Computed values

formula & symmetry & system & theory & result \\
\hline
Ca6Mg3Al & P21/m, #11 & - & r²SCAN & energy above hull 51 meV/atom; cohesive energy 2.20 eV/atom; states at Fermi level 0.74 per eV per atom; unenhanced Sommerfeld coefficient 17.4 mJ/(mol K²); density 1.76 g/cm³ \\
Sc2ZnIn5 & Amm2 & - & r²SCAN & energy above hull 78 meV/atom; cohesive energy 3.01 eV/atom; states at Fermi level 0.42 per eV per atom; unenhanced Sommerfeld coefficient 7.92 mJ/(mol K²); density 6.99 g/cm³ \\
Ti4Mn3Pd & P4/mmm, #123 & -0.8% [110] uniaxial strain & PBEsol+DMFT & electronic heat capacity coefficient γ 27.936 mJ/(mol K²) \\
BaNiO2 & Cmcm, #63 & - & r²SCAN+U & static bulk modulus 84 GPa; bulk modulus at 0 K 81 GPa; bulk modulus at 300 K 77 GPa; heat capacity at constant pressure at 300 K 83.2 J/(mol K); specific heat at 300 K 0.365 J/(g K) \\
B2 PdBe & Pm-3m, #221 & - & r²SCAN, harmonic, at constant volume & harmonic heat capacity at 298 K by r2SCAN 42.6 J/(mol K) \\
La2C2O & C2/c, #15 & - & r²SCAN & energy above hull 63 meV/atom; cohesive energy 6.56 eV/atom; states at Fermi level 0.30 per eV per atom; unenhanced Sommerfeld coefficient 3.60 mJ/(mol K²); density 5.53 g/cm³ \\
VWRu & P4/nmm, #129 & (100) face, thickness t = 4.5 Å & PBEsol+DMFT & electronic heat capacity coefficient γ 9.537 mJ/(mol K²) \\
La6InGa2 & Immm & - & r²SCAN & energy above hull 35 meV/atom; cohesive energy 3.98 eV/atom; states at Fermi level 0.91 per eV per atom; unenhanced Sommerfeld coefficient 19.35 mJ/(mol K²); density 6.13 g/cm³ \\
W3Al2Si4 & C2, #5 & - & r²SCAN & energy above hull 0.0 meV/atom; cohesive energy 5.80 eV/atom; states at Fermi level 0.37 per eV per atom; unenhanced Sommerfeld coefficient 7.92 mJ/(mol K²); density 9.54 g/cm³; formation energy with spin-orbit coupling -0.253 eV/atom \\
La4InSn3 & Pmm2, #25 & - & r²SCAN & energy above hull 16 meV/atom; cohesive energy 4.35 eV/atom; states at Fermi level 0.61 per eV per atom; unenhanced Sommerfeld coefficient 11.60 mJ/(mol K²); density 6.56 g/cm³; formation energy with spin-orbit coupling -0.871 eV/atom \\
ScMn2B6 & Immm, #71 & - & PBEsol+DMFT & electronic heat capacity coefficient γ 21.492 mJ/(mol K²) \\
RuNi2Al3 & P-3m1, #164 & - & PBEsol+DMFT & electronic heat capacity coefficient γ 8.076 mJ/(mol K²) \\
ZrTaNb9 & Cm, #8 & - & PBEsol+DMFT & electronic heat capacity coefficient γ 47.05 mJ/(mol K²) \\
Pd7Sn & Fm-3m, #225 & - & r²SCAN & energy above hull 10 meV/atom; cohesive energy 4.26 eV/atom; states at Fermi level 1.02 per eV per atom; unenhanced Sommerfeld coefficient 19.20 mJ/(mol K²); density 11.6 g/cm³; formation energy with spin-orbit coupling -0.261 eV/atom \\
Ni3In & - & - & r²SCAN & volume change on forming from the elements -12.37 %; heat of formation -22.24 kJ/mol; energy above competing phases 20.68 kJ/mol; Young's modulus 171.200 GPa; bulk modulus 167.2 GPa; shear modulus 64.4 GPa \\
Zr2RhAu & P4/mmm, #123 & - & r²SCAN & energy above hull 98 meV/atom; cohesive energy 5.70 eV/atom; states at Fermi level 0.78 per eV per atom; unenhanced Sommerfeld coefficient 7.36 mJ/(mol K²); density 10.71 g/cm³; formation energy with spin-orbit coupling -0.655 eV/atom \\
RuCo5 & P-62m & - & PBEsol+DMFT & electronic heat capacity coefficient γ 36.666 mJ/(mol K²) \\
Na2SnTeO6 & P21/c, #14 & - & r²SCAN & vibrational entropy (50 K) 8 J/(mol K); vibrational entropy (100 K) 41 J/(mol K); vibrational entropy (200 K) 122 J/(mol K); vibrational entropy (298 K) 192 J/(mol K); vibrational entropy (600 K) 342 J/(mol K); vibrational entropy (1000 K) 464 J/(mol K) \\
D024 TiPd3 & - & - & r²SCAN & vibrational entropy (50 K) 11.2 J/(mol K); vibrational entropy (100 K) 44.0 J/(mol K); vibrational entropy (200 K) 99.2 J/(mol K); vibrational entropy (298 K) 136.0 J/(mol K); vibrational entropy (600 K) 204.0 J/(mol K); vibrational entropy (1000 K) 254.4 J/(mol K) \\
La4Ga2O9 & P21/c & - & r²SCAN & isochoric heat capacity (50 K) 63 J/(mol K); isochoric heat capacity (100 K) 153 J/(mol K); isochoric heat capacity (200 K) 258 J/(mol K); isochoric heat capacity (298 K) 306 J/(mol K); isochoric heat capacity (600 K) 354 J/(mol K); isochoric heat capacity (1000 K) 366 J/(mol K) \\
CuAu-type NbIr & - & -1% [100] uniaxial strain & PBEsol+DMFT & electronic heat capacity coefficient γ 4.086 mJ/(mol K²) \\
V2Fe3Al & P4/mmm, #123 & (110) face, thickness t = 8.0 Å & PBEsol+DMFT & electronic heat capacity coefficient γ 17.130 mJ/(mol K²) \\
Ca2ZnIn & Fm-3m & - & r²SCAN & energy above hull 30 meV/atom; cohesive energy 2.42 eV/atom; states at Fermi level 0.50 per eV per atom; unenhanced Sommerfeld coefficient 4.72 mJ/(mol K²); density 4.07 g/cm³ \\
L12 PtNi3 & Pm-3m, #221 & - & PBEsol+DMFT & electronic heat capacity coefficient γ 40.48 mJ/(mol K²) \\